Within r2SCAN meta-GGA, Pd2AgGe4 (space group R-3m) is found to have a unit cell volume (hexagonal axes, 21 atoms) of 384.3 Å³.
Cs3RhClF5 (space group Cm) was studied in HSE06 hybrid DFT, where its cell volume equals 578.1 Å³ and its number of atoms in the cell equals 20.
Within r2SCAN-L, Tl4PbTe3 (space group I4/mcm) is found to have a unit cell volume (Z = 4) of 1087 Å³.
Nb4RhCu (space group Cmmm) was studied in DFT-LDA, where its unit cell volume equals 189.1 Å³ and its number of atoms in the cell equals 12.
Zr2TiN4 (space group P21/m) was studied in r2SCAN meta-GGA, where its cell volume V (14 atoms) equals 157.9 Å³.
Co3ZnGa4 (space group Pmmm) was studied in r2SCAN meta-GGA, where its unit cell volume (8 atoms) equals 100.1 Å³.
HfN (space group P63/mmc) was studied in r2SCAN meta-GGA, where its volume of the conventional unit cell (Z = 2) equals 46.36 Å³.
ordered Ta0.875Nb0.125 (space group C2/m) was studied in DFT (PBEsol), where its unit-cell volume (16 atoms) equals 282.3 Å³ and its volume per atom equals 17.64 Å³.